HSE06 gives a complex of a substitutional S dopant and an interstitial Ni atom in Si (silicon) (remark: S_Si–Ni_i(-1) has rearranged away from the named sites; shallow levels aren't counted) a lowest stable charge of -1 e. HSE06 gives F on O's site next to Sr on Hf's site in HfZrO4 (Pc) (an ordered alloy) (remark: shallow levels aren't counted) a lowest stable charge of -3 e.